First-principles data

When As<sub>2</sub>MgPd<sub>3</sub> (C2/m) is calculated with r2SCAN, the plasma energy ħω_p is 2.62 eV, the square root of the mean-square Fermi velocity is 3.76 ×10⁵ m/s, the λ × ρ<sub>0</sub> is 29.0 ×10⁻¹⁶ Ω m², the lowest Drude plasma frequency is 2.06 eV, the plasma frequency along the direction where it is highest is 3.24 eV and the resistivity scaling figure of merit ρλ for the best axis is 20.6 ×10⁻¹⁶ Ω m².
We ran r2SCAN on Mo<sub>2</sub>NbW (P4/mmm) and found that its plasma energy ħω_p is 7.35 eV, its square root of the mean-square Fermi velocity is 8.74 ×10⁵ m/s, its λ × ρ<sub>0</sub> is 8.48 ×10⁻¹⁶ Ω m², its lowest Drude plasma frequency is 7.34 eV, its plasma frequency along the direction where it is highest is 7.36 eV and its resistivity scaling figure of merit ρλ for the best axis is 8.44 ×10⁻¹⁶ Ω m².
We ran r2SCAN on TaRuPt2 (P4/mmm) and found that its plasma energy ħω_p is 4.56 eV, its square root of the mean-square Fermi velocity is 4.37 ×10⁵ m/s, its λ × ρ<sub>0</sub> is 11.5 ×10⁻¹⁶ Ω m², its lowest Drude plasma frequency is 4.03 eV, its plasma frequency along the direction where it is highest is 5.47 eV and its resistivity scaling figure of merit ρλ for the best axis is 7.85 ×10⁻¹⁶ Ω m².
We ran r2SCAN on Al<sub>5</sub>PbRa<sub>5</sub> (P-6m2) and found that its plasma energy ħω_p is 1.84 eV, its square root of the mean-square Fermi velocity is 3.66 ×10⁵ m/s, its λ × ρ<sub>0</sub> is 58.0 ×10⁻¹⁶ Ω m², its lowest Drude plasma frequency is 1.52 eV, its plasma frequency along the direction where it is highest is 2.34 eV and its resistivity scaling figure of merit ρλ for the best axis is 39.8 ×10⁻¹⁶ Ω m².